AuSnP in Cc
functional: r2SCAN
formation energy: -0.2 eV/atom

HfMoN2 in P-6m2
functional: WC
formation energy: -1.2 eV/atom

GaAlO3 in R3c
functional: HSE06
formation energy: -2.5 eV/atom

Li12Zn3Al3Sn2 in R3m
functional: r2SCAN
formation energy: -0.3 eV/atom